## tetragonal BaSrHf2O6 (space group P4/mmm)
r²SCAN results
volume of the conventional unit cell: 141.6 Å³
number of atoms in the cell: 10
volume per atom: 14.16 Å³

## rhombohedral Na2SrBe2F8 (space group R-3m)
r²SCAN results
unit cell volume (hexagonal axes, 39 atoms): 443.8 Å³
volume per atom: 11.38 Å³

## cubic sodium tetraselenoantimonate (space group I-43m)
GGA-PBEsol results
conventional cell volume: 407.1 Å³
number of formula units Z: 2
volume per atom: 25.45 Å³

## CuGeF6 (space group P-1)
GGA-PBEsol results
volume of the conventional unit cell (Z = 1): 96.23 Å³

## CsCl-type PdAl
GGA-PBEsol results
volume of the conventional unit cell: 28.18 Å³
number of formula units Z: 1

## orthorhombic GaAlAsSb (space group Pmm2)
PBE+D3(BJ) results
volume of the unit cell (4 atoms): 104.1 Å³
volume per atom: 26.03 Å³

## trigonal SrCuO6I (space group P312)
MACE-MPA-0 (machine-learned potential) results
cell volume: 128.0 Å³
number of atoms in the cell: 9

## tetragonal Mn2GaGe (space group I4mm)
GGA-PBEsol results
cell volume V (8 atoms): 104.5 Å³